First-principles data

ScRuAl (Imma, #74) / r2SCAN / nearest neighbours (Ru–Al) 2.56 Å / nearest neighbours (Sc–Ru) 2.77 Å